Cs5RbBr6 (space group P2/m) was studied in PET-OMAD-S+D3(BJ) (machine-learned potential), where its conventional cell volume equals 418.5 Å³ and its number of formula units Z equals 1.

Within r2SCAN+U, Ra4NiRe2O12 (space group R-3m) is found to have a volume of the conventional unit cell (hexagonal axes, Z = 3) of 827.1 Å³ and a volume per atom of 14.51 Å³.

Within GGA-PBEsol, UNi2Si2 (space group I4/mmm) is found to have a cell volume V of 143.1 Å³ and a number of formula units Z of 2.

Within r²SCAN, ZnTc2O6 (space group P4_2/mnm) is found to have a cell volume V (Z = 2) of 194.4 Å³ and a volume per atom of 10.80 Å³.

Within PET-OMat-S (machine-learned potential), SrPd3Cu2 (space group P6/mmm) is found to have a conventional cell volume (6 atoms) of 107.4 Å³.

NaLiZnBr4 (space group I-4) was studied in r2SCAN+rVV10, where its unit cell volume (14 atoms) equals 379.3 Å³.

Within PET-OMAD-S (machine-learned potential), Ti3Hg (space group Pm-3m) is found to have a volume of the conventional unit cell (4 atoms) of 67.68 Å³.

NaCoPdO4 (space group Imma) was studied in r²SCAN, where its cell volume (28 atoms) equals 307.4 Å³.

Within HSE12s, TaMo6 (space group R-3m) is found to have a unit cell volume (hexagonal axes) of 328.8 Å³ and a number of atoms in the cell of 21.

Rb2PbTe2 (space group Ibam) was studied in PET-OMat-S (machine-learned potential), where its cell volume V (20 atoms) equals 973.2 Å³ and its volume per atom equals 48.66 Å³.

PbTi14Sn4TcO40 (space group P-1) was studied in r²SCAN, where its cell volume equals 659.4 Å³, its number of atoms in the cell equals 60 and its volume per atom equals 10.99 Å³.

Nb3Ru (space group P4/mmm) was studied in r²SCAN, where its unit-cell volume (4 atoms) equals 66.84 Å³.